{"compound": "La9Co2NiBi3", "space_group": "P-3m1", "method": "DFT (PBEsol)", "volume of the conventional unit cell [Å³]": 438.6, "number of atoms in the cell": 15}
{"compound": "MnCoRu14", "space_group": "P4/mmm, tetragonal", "method": "r2SCAN meta-GGA", "volume of the conventional unit cell (16 atoms) [Å³]": 214.1}
{"compound": "CsLiZnS2", "space_group": "I-4m2, tetragonal", "method": "DFT (PBEsol)", "volume of the conventional unit cell [Å³]": 222.1, "number of atoms in the cell": 10, "volume per atom [Å³]": 22.21}
{"compound": "PdPtTe3", "space_group": "R-3m", "method": "rev-vdW-DF2", "volume of the conventional unit cell (hexagonal axes, Z = 6) [Å³]": 721.8}
{"compound": "SiGe", "space_group": "P-3m1, trigonal", "method": "vdW-DF-cx", "volume of the conventional unit cell [Å³]": 87.92, "number of atoms in the cell": 4}
{"compound": "Pb2ScBiO6", "space_group": "R-3", "method": "DFT (PBEsol)", "volume of the conventional unit cell (hexagonal axes, Z = 3) [Å³]": 421.0}
{"compound": "Y2Fe2Si2B", "space_group": "C2/m, monoclinic", "method": "r2SCAN meta-GGA", "volume of the conventional unit cell [Å³]": 224.1, "number of formula units Z": 2, "volume per atom [Å³]": 16.01}
{"compound": "Cd2F", "space_group": "P-3m1, trigonal", "method": "HSE06 hybrid DFT", "volume of the conventional unit cell [Å³]": 55.38, "number of atoms in the cell": 3}
{"compound": "Rb2AgBr2Cl2", "space_group": "Pmm2", "method": "r²SCAN+rVV10", "volume of the conventional unit cell (Z = 1) [Å³]": 241.5}
{"compound": "VSn2S4Se2", "space_group": "C2/m, monoclinic", "method": "rVV10", "volume of the conventional unit cell (Z = 2) [Å³]": 416.9, "volume per atom [Å³]": 23.16}
{"compound": "Li3PSe2S2", "space_group": "Fmm2, orthorhombic", "method": "DFT-LDA", "volume of the conventional unit cell [Å³]": 632.8, "number of formula units Z": 4}
{"compound": "V8NiAg2Cu", "space_group": "P4/mmm", "method": "DFT (PBE)", "volume of the conventional unit cell [Å³]": 165.5, "number of formula units Z": 1, "volume per atom [Å³]": 13.79}
{"compound": "TaC", "space_group": "P63mc, hexagonal", "method": "DFT (PBE)", "volume of the conventional unit cell [Å³]": 225.6, "number of formula units Z": 8}
{"compound": "Bi3O4At", "space_group": "P4/mmm, tetragonal", "method": "DFT (PBEsol)", "volume of the conventional unit cell (8 atoms) [Å³]": 153.8, "volume per atom [Å³]": 19.23}
{"compound": "HfTa2C3", "space_group": "Immm, orthorhombic", "method": "SevenNet-l3i5 (machine-learned potential)", "volume of the conventional unit cell [Å³]": 139.4, "number of formula units Z": 2}
{"compound": "Fe2MnGa", "space_group": "Fm-3m", "method": "DFT (PBEsol)", "volume of the conventional unit cell [Å³]": 176.3, "number of formula units Z": 4, "volume per atom [Å³]": 11.02}
{"compound": "Ta2Co3Ir", "space_group": "P-3m1, trigonal", "method": "DFT (PBE)", "volume of the conventional unit cell [Å³]": 81.12, "number of atoms in the cell": 6, "volume per atom [Å³]": 13.52}
{"compound": "corundum-type Ga2O3", "method": "PET-OMat-S (machine-learned potential)", "volume of the conventional unit cell (hexagonal axes) [Å³]": 303.0, "number of atoms in the cell": 30}
{"compound": "IrAl2", "space_group": "Immm, orthorhombic", "method": "DFT-LDA", "volume of the conventional unit cell (Z = 2) [Å³]": 81.80, "volume per atom [Å³]": 13.63}
{"compound": "Al2PAs", "space_group": "C2/m, monoclinic", "method": "PET-OMAD-S (machine-learned potential)", "volume of the conventional unit cell [Å³]": 356.8, "number of formula units Z": 4, "volume per atom [Å³]": 22.30}
{"compound": "NiCu8Ga6", "space_group": "R-3, rhombohedral", "method": "DFT (PBEsol)", "volume of the conventional unit cell (hexagonal axes, Z = 3) [Å³]": 606.7}
{"compound": "Sc2SbO2", "space_group": "I4/mmm, tetragonal", "method": "SevenNet-l3i5 (machine-learned potential)", "volume of the conventional unit cell [Å³]": 174.8, "number of formula units Z": 2}
{"compound": "Sr2Mg3ZnGe4", "space_group": "P-4m2, tetragonal", "method": "r2SCAN meta-GGA", "volume of the conventional unit cell (10 atoms) [Å³]": 225.3}
{"compound": "Ca5Mg4", "space_group": "I4/mmm", "method": "r2SCAN meta-GGA", "volume of the conventional unit cell (Z = 2) [Å³]": 579.8}